First-principles data

| crystal | space group | functional | result |
|---|---|---|---|
| P42/nmc HfO2(001) on I4/mmm K2HgO2(001) | - | r2SCAN+rVV10 | separation work 0.23 J/m2; shortest interatomic distance across the interface 2.86 Å; dipole potential step across the interface 0.59 eV |
| SrTcO3 | Pnma | r²SCAN | F_vib(50 K) 60 meV per atom; F_vib(100 K) 58 meV per atom; F_vib(200 K) 48 meV per atom; F_vib(298 K) 29 meV per atom; F_vib(600 K) -65 meV per atom; F_vib(1000 K) -245 meV per atom |